Calculated properties

We ran r2SCAN meta-GGA on Hf2Zr4Pt3Rh3 [Pmmm] (1 + 1 superlattice) and found that its mean bond length at the Pt site for 11-fold coordination is 2.944 Å.